Simulation summary

Ga4AlSb5 (#8); DFT (PBEsol) (remark: doubtful: it relaxed to a cell whose proportions differ from the given one's by over 8%; without LO-TO splitting); highest-frequency Γ mode without LO–TO splitting 322 cm-1
Hf2NbSi2 (P4/mbm); DFT (r2SCAN); average interband contribution to Im(ε) in the 800–2500 nm range 31
BaPdH2 (#166); vdW-DF-cx; compression modulus 30 GPa
Ca2Cu4Ga5 (#71); DFT (r2SCAN); unscreened Drude plasma energy 4.38 eV; unscreened plasma energy (minimum over polarisation directions) 3.22 eV; ħω of the lowest plasmon 13.11 eV; plasmonic figure of merit −ε′/ε″ at 633 nm 0.33; fraction of incident sunlight absorbed by an opaque specimen 37 %; luminous transmittance of a 10 nm thick film 26 %
SrMgBiF (#129), at 300 K; r2SCAN+rVV10; phononic part of the thermal conductivity 2.8 W/mK; isotopically pure lattice thermal conductivity 2.9 W/mK; polycrystalline lattice thermal conductivity (100 nm grain size) 2.1 W/mK; phonon thermal diffusivity Dph 1.7 mm²/s; CV/V 1.63 MJ/(m³ K); mode-heat-capacity-weighted average anharmonic linewidth as a percentage of frequency 2.4
Cs2Si2S5 (C2/c); r2SCAN+rVV10; nearest-neighbour bond length d(Si–S) 2.03 Å; nearest-neighbour bond length d(Cs–S) 3.42 Å
Ag3Pt5 (#38); DFT (PBEsol); atomic volume 15.6 Å³/atom
Na3PrI6 (#5); r2SCAN+rVV10; CB effective mass me* at 5° from the a* direction 1.3 mₑ; me* (5° from [001]) 1.6 mₑ; me*[010] 1.7 mₑ